DFT results

Task: estimate the r2SCAN+SOC result for electron transport in orthorhombic As2S5 in #43.
Answer: 300 K Seebeck coefficient when doped to 1e+18 carriers per cubic centimeter -573 μV/K, 300 K Seebeck coefficient when doped to 1e+19 carriers per cubic centimeter -376 μV/K, 300 K Seebeck coefficient when doped to 1e+20 carriers per cubic centimeter -189 μV/K and 300 K Seebeck coefficient when doped to 1e+21 carriers per cubic centimeter -57 μV/K

Task: estimate the DFT (r2SCAN) result for triclinic Li3AlB2O6 in #2 (300 K).
Answer: lattice thermal conductivity along the a axis 6.8 W/m-K, b-direction phonon thermal conductivity k_ph 3.7 W/m-K and κ_L along c 4.5 W/m-K

Q: What does HSE06+SOC give for electrons in Cd3BeS4 in I-42m?
A: The peak τ-scaled power factor σS²/τ at 300 K is 1.9 ×10¹⁰ W/(m K² s), the peak τ-scaled power factor σS²/τ at 600 K is 5.1 ×10¹⁰ W/(m K² s) and the peak τ-scaled power factor σS²/τ at 900 K is 9.1 ×10¹⁰ W/(m K² s).

Q: What does DFT (PBEsol) give for MgZn2In2Se6 in P1?
A: The E_form is -0.68 eV/atom.